Calculations on trigonal IrO6ScY in P-31c with DFT-r2SCAN yield a θCW of -259 K.